formula  space group  functional  computed onset above band gap [eV]  onset of direct absorption at 10 per μm [eV]  direct absorption at 589 nm [per μm]  efficiency of an ideal solar cell 0.5 μm thick by direct absorption [%]
Sr2BiI  R-3m  r2SCAN+rVV10 shifted to the HSE06 gap  0.12  2.06  11  27.8
Ba2PbUS6  C2/m  r2SCAN+rVV10 shifted to the HSE06 gap  0.61  2.28  0.29  14.4
orthorhombic NaAgNpSe3  Cmcm  r2SCAN+rVV10 shifted to the HSE06 gap  0.25  2.22  3.0  19.9
Ag2BiAlSe4  Pmn21  r2SCAN+rVV10 shifted to the HSE06 gap  0.53  2.32  3.7  16.1
TlZrPS5  P-1  r2SCAN+rVV10 shifted to the HSE06 gap  0.37  3.06  0.00  6.8
triclinic GaS2  P-1  r2SCAN+rVV10 shifted to the HSE06 gap  0.26  4.14  0.00  12.3
Ac2PaPuN6  P21/c  r2SCAN shifted to the HSE06 gap  0.34  2.42  0.21  16.0
orthorhombic BaLaCuTe2S  Cmcm  r2SCAN+rVV10 shifted to the HSE06 gap  0.71  2.88  1.3  13.9
monoclinic Li7Ni5O12  C2  r2SCAN+U shifted to the HSE06 gap  0.01  2.00  2.1  21.5
monoclinic Ga2Te2BrCl  Cm  r2SCAN+rVV10 shifted to the HSE06 gap  0.61  3.22  0.039  9.6
CoMnCrO4  P4122  r2SCAN+U shifted to the HSE06 gap  0.48  3.29  0.58  15.9
monoclinic UNb2O6  C2/m  r2SCAN+U shifted to the HSE06 gap  0.01  2.04  15  25.4
monoclinic PaHfSe4  C2/m  r2SCAN+rVV10 shifted to the HSE06 gap  0.03  1.69  3.5  29.7
triclinic NpB12H12  P1  r2SCAN shifted to the HSE06 gap  0.02  3.13  4.6  28.2
Sr2YFe3O8  P4/mmm  r2SCAN+U shifted to the HSE06 gap  0.88  4.13  0.00  1.6
triclinic NbS2F2  P-1  r2SCAN+rVV10 shifted to the HSE06 gap  0.09  3.93  0.00  7.9
orthorhombic FrZnCmTe3  Cmcm  r2SCAN+rVV10 shifted to the HSE06 gap  0.27  2.78  0.00  13.1
triclinic Mg2InMoO6  P1  r2SCAN+U shifted to the HSE06 gap  0.24  3.70  8.0  14.8
hexagonal LaTeF  P63/mmc  r2SCAN shifted to the HSE06 gap  0.08  2.84  2.0  25.2
BiCuO2  R-3m  r2SCAN shifted to the HSE06 gap  1.34  3.70  0.00  2.1